DFT results

Calculations on SrAgO₂ (P4/mmm, #123) with DFT (r2SCAN) yield a solar absorptance of an opaque sample of 53 %, a light transmittance τv of a 10 nm layer of 89 %, a width of the hyperbolic region of 1.74 eV and an average interband dielectric loss factor ε″ over the 800–2500 nm band of 0.06.